Calculations on tin triphosphide (SnP3) in R-3m with PBEsol+SOC yield a ⟨v_F²⟩^(1/2) of 0.60 ×10⁶ m/s, an electron–phonon coupling-weighted log-average phonon energy ħω_log of 18 meV, an Allen–Dynes root-mean-square phonon frequency ω2 of 25 meV, a product λ⟨ω²⟩ of electron-phonon coupling strength and mean-square phonon energy of 280 meV², a phonon energy ħω where cumulative λ(ω) reaches λ/2 of 17 meV and a maximum phonon energy of 50 meV.
With PBEsol+SOC, we obtain for Y3Mg3IrCuAl in P-6 a ⟨v_F²⟩^(1/2) of 0.30 ×10⁶ m/s, an electron–phonon coupling-weighted log-average phonon energy ħω_log of 12 meV, an Allen–Dynes root-mean-square phonon frequency ω2 of 17 meV, a product λ⟨ω²⟩ of electron-phonon coupling strength and mean-square phonon energy of 120 meV², a phonon energy ħω where cumulative λ(ω) reaches λ/2 of 13 meV and a maximum phonon energy of 35 meV.